First-principles data

Compound & Space group & Method & Total magnetic moment [μB/formula unit] \\
\hline
CuAsTe & Pnma, no. 62 & r2SCAN+rVV10 & 0.00 \\